Calculated properties

a constant relaxation time in r2SCAN run on cubic Tl2SnCl6 [Fm-3m, no. 225], temperature: 600, doping: 21 finished: Seebeck coefficient at 600 K and a hole concentration of 10²¹ cm⁻³ in the constant relaxation time approximation = 216 uV/K